Calculated properties

DFT-r2SCAN gives Au1 C2 Ge1 V4 (P-6m2) an unscreened Drude plasma frequency ħω_p of 3.41 eV, a lowest of the three principal unscreened plasma energies of 2.70 eV, a lowest bulk plasmon energy of 13.32 eV, a localised surface plasmon Q factor (−ε1/ε2) for 633 nm light of 0.18, an αs (opaque sample) of 41 % and a luminous transmittance of a 10 nm thick film of 23 %.

DFT-r2SCAN predicts that AlB2-type YB2 (temp. 600 K) has a cubic anharmonic force as a percentage of the harmonic force at classical thermal displacements of 18, a percentage contribution of four-phonon processes to the scattering of heat-carrying phonons of 11 and an off-diagonal contribution to lattice thermal conductivity in percent of 1.

r²SCAN+U predicts that Sr3Mn2RhO9 (P-3m1) has an electronic DOS at the Fermi energy of 0.25 per eV per atom.

r²SCAN+rVV10 and r²SCAN gives As1 In2 P1 (I-42d) a ν of the strongest IR band of 299 cm-1, an intensity of the strongest IR band of 416 km/mol, a total infrared intensity of 1295 km/mol and a highest LO frequency of the IR-active modes of 334 cm-1.

MACE-MPA-0+D3(BJ) (machine-learned potential) predicts that the (10-11) face of yttrium scandium oxide (YScO3) (R-3) (film thickness 4.5 Å) has a surface energy σ of 1.7 J/m^2.

DFT-r2SCAN predicts that niobium tin antimonide (Nb14SnSb) (Cmmm) has a distance between nearest niobium atoms of 2.82 Å, a Nb–Sb nearest-neighbor distance of 2.87 Å and a Nb–Sn nearest-neighbor distance of 2.87 Å.

r²SCAN+rVV10 predicts that (O2)Sb(Cl2)F6 (P-1) has a hole eff. mass (a direction) of 5.3 m₀ and a hole effective mass at 8° from the b axis of 36 m₀.

DFT-PBEsol gives intermetallic Y2CdCu3 (P4mm) an in-plane ρλ product of 19.39 10⁻¹⁶ Ω m², an out-of-plane (c-axis) ρλ product of 44.53 10⁻¹⁶ Ω m², a Voigt-Reuss-Hill Poisson ratio ν_VRH of 0.338, a polycrystalline longitudinal elastic wave velocity vl of 4.181 km/s, an isotropic aggregate VS of 2.069 km/s and a Debye temperature from elastic wave velocities of 261.6 K.